First-principles data

t-zirconium dioxide, +2% biaxial strain in the (100) plane; DFT-HSE06; calculated lowest direct bandgap: 5.729 eV; vs experimental value: ZrO2 (tetragonal, P42/nmc): smallest direct gap 5.87 eV (film, nanostructure, 5 nm layers in Al2O3 nanolaminate, Al2O3 absorption subtracted, optical transmission and reflection)
B2 nickel titanium; DFT (LDA); spin moment per Ti atom: 0.00 μB; spin moment per Ni atom: 0.00 μB
HZO (HfZrO4) [Pc, No. 7], Mg_Hf–Sc_Hf pair, an ordered alloy; DFT-HSE06 (remark: the host may rearrange around Mg_Hf–Sc_Hf(0)); (0/−1) defect level above the top of the valence band: 0.92 eV; (0/−1) defect level below the bottom of the conduction band: 4.66 eV
orthorhombic FeNiPtTi [Pmmm, No. 47]; DFT-r2SCAN; principal EFG component V_zz at the Ti site: -1.02 ×10²¹ V/m²; EFG asymmetry parameter η at the Ti site: 0.32; unsigned quadrupole coupling constant (QCC) of Ti: 6.12 MHz; position of the highest-frequency peak in the titanium NQR spectrum: 1.30 MHz; principal EFG component V_zz at the Fe site: 3.93 ×10²¹ V/m²; EFG asymmetry parameter η at the Fe site: 0.61